[HSE06 with spin–orbit coupling] Pb4ZrTi3O12 (space group I4mm), electrons: Seebeck coefficient at 600 K and a carrier concentration of 1e+18 cm⁻³ = -678 μV/K, Seebeck coefficient at 600 K and a carrier concentration of 1e+19 cm⁻³ = -480 μV/K, Seebeck coefficient at 600 K and a carrier concentration of 1e+20 cm⁻³ = -284 μV/K, Seebeck coefficient at 600 K and a carrier concentration of 1e+21 cm⁻³ = -99 μV/K
[HSE06 with spin–orbit coupling] AlSb/InP0.5Sb0.5 on AlSb(001): conduction band lineup (InP0.5Sb0.5 measured from AlSb) = -0.967 eV, valence band lineup (AlSb measured from InP0.5Sb0.5) = -0.0944 eV, calculated band gap of AlSb = 1.54 eV, calculated band gap of InP0.5Sb0.5 = 0.482 eV
[DFT-r2SCAN] perovskite CaNbO3: polarization contrast in reflectance at 633 nm = 35 points, mean interband contribution to Im ε between 800 and 2500 nm = 1.9, average 700–1350 nm optical absorption per particle volume for a small spherical nanoparticle in water = 44.4 μm² per μm³, average 400–700 nm optical absorption per particle volume for a small spherical nanoparticle in water = 6.9 μm² per μm³
[DFT-r2SCAN] L12 Fe3Ga: bulk modulus B_0 = 173 GPa
[DFT-r2SCAN] Cs4CaMg3F12 (space group R-3m, #166), temp. 600 K: lattice component of thermal conductivity (κ_l) = 1.1 W m⁻¹ K⁻¹, lattice thermal conductivity κ_pure of isotopically pure material = 1.1 W m⁻¹ K⁻¹, lattice thermal conductivity κ_L for 100 nm grains = 1.0 W m⁻¹ K⁻¹, phonon thermal diffusivity = 0.47 mm²/s, volumetric heat capacity at constant volume = 2.39 MJ/(m³ K), heat-capacity-weighted anharmonic linewidth-to-frequency ratio in percent = 8.0
[DFT-r2SCAN] YGaAl (space group C2/m): mean atomic volume = 20.5 Å^3/atom
[r2SCAN+rVV10] La6As2TeS3 (space group C2/m): wavelength at the reflectance minimum = 680 nm, R_min at the reflectivity dip = 8 %
[DFT (LDA)] Ir4Mn (space group C2/m, #12), 8 GPa: density of states within about 0.4 eV of the Fermi energy = 0.938 states/eV per atom, max. atomic spin moment m_s = 1.704 Bohr magnetons
[r2SCAN+rVV10] cubic CoGa(110) on top of monoclinic NdS2(010) (remark: this method failed a lab check: work of separation): interfacial work of separation = 1.36 J/m^2
[HSE12s] TaVRu2 (space group P4/mmm, #123): lowest zone-center optical phonon frequency (negative if imaginary) = 120.8 cm-1
[r2SCAN+rVV10] Ga2CrTe4 (space group P-3m1, #164): DOS at the Fermi level (SOC included) = 0.37 per eV per atom
[DFT-r2SCAN] CaAl2As2O7 (space group R32): n (E ⊥ c) = 1.776, refractive index for light polarized along the c axis = 1.671
[r2SCAN+DMFT at 600 K with a fixed double counting, paramagnetic] Y2Fe3CoSi4 (space group P4/nmm), double counting: fixed, bands: r2scan, kelvin: 600: calculated paramagnetic-phase band gap from dynamical mean-field theory = 0.0 eV, largest PM-state long-lived site magnetic moment along one axis calculated with DMFT = 1.09 Bohr magnetons, maximum instantaneous local moment along a single axis (DMFT) = 2.00 Bohr magnetons
[DD-RSH-CAM] CdSnP2 chalcopyrite, antisite tin on the cadmium sublattice (remark: further charges may be stable): (+1/+2) level relative to the valence band maximum = 1.18 eV, (+1/+2) level's depth below the conduction band minimum = 0.05 eV
[r2SCAN with spin–orbit coupling] CsCd(NO2)3 (space group R3, #146), conduction electrons (remark: The electrons are so heavy that they may hop rather than move in bands, which the calculation assumes): maximum power factor divided by relaxation time at 300 K = 8.7 ×10¹⁰ W/(m K² s), maximum power factor divided by relaxation time at 600 K = 7.7 ×10¹⁰ W/(m K² s), maximum power factor divided by relaxation time at 900 K = 6.2 ×10¹⁰ W/(m K² s)
[DFT-r2SCAN] BiIrO4 (space group P2_1/c, #14), (1 0 0) surface, O termination above Bi: γ_surf = 0.49 J/m^2
[dielectric-dependent hybrid r2SCAN] ZnSe (space group F-43m, #216): calculated E_CBM − E_VBM with spin-orbit coupling = 2.78 eV; vs experiment: band gap 2.6 eV (300 K)
[r2SCAN+rVV10 with HSE06 band edges] tetragonal Ba4As2O(001) on an orthorhombic LaAsTe(001) substrate: valence band lineup (Ba4As2O measured from LaAsTe) = -0.0463 eV, conduction band lineup (Ba4As2O measured from LaAsTe) = 0.631 eV
[DFT-r2SCAN] V5MnFe6 (space group Cmmm, #65): Bader volume averaged over V sites = 10.6 Å^3, Bader volume averaged over Mn sites = 12.3 Å^3, Bader volume averaged over Fe sites = 14.2 Å^3
[DD-RSH-CAM] K2FeCuC6N6 (space group P-1, #2), neutral potassium vacancy, 32 atoms per supercell: calculated HOMO-LUMO gap = 3.928 eV, total magnetic moment per cell = 3 Bohr magnetons, max. atomic spin moment m_s = 1.079 Bohr magnetons
[r2SCAN with HSE06 band edges] Cu2CdSiSeS3 (space group Cm, #8), chromium-for-copper substitution (remark: further charges may be stable): FWHM at 300 K of the luminescence from electron capture by a centre of charge +1 = 0.23 eV
[DFT-r2SCAN] SrMgCu2H6 (space group C2/c, #15): electron effective mass along a direction 7° from the reciprocal axis c* = 0.19 m₀, effective mass of electrons along the crystallographic b axis = 0.42 m₀, m_e* at 7° from a = 0.98 m₀
[r2SCAN+rVV10] IrWTe4 (space group Cm, #8): closest W–Te contact distance = 2.59 Å, closest Ir–Te contact distance = 2.66 Å
[DFT-r2SCAN] TaAlSi (space group Fdd2, #43): reflectivity (450 nm) = 44 %, reflectivity (550 nm) = 48 %, reflectivity (633 nm) = 50 %, reflectivity (650 nm) = 50 %